Formula & Symmetry & Method & Result \\
\hline
RbK2Cu2Cl6 & C2/m & r2SCAN+rVV10 & formation energy from the elements -1.55 eV atom⁻¹ \\
Mn5FeGe3 & P63/mcm & r2SCAN & Vzz(Fe) -3.60 ×10²¹ V/m²; Fe-site field-gradient asymmetry parameter 0.75; Vzz(Ge) 5.90 ×10²¹ V/m²; Ge-site field-gradient asymmetry parameter 0.66; modulus of the germanium nuclear quadrupole coupling e²Qq/h 28.0 MHz; highest Ge NQR frequency 4.50 MHz \\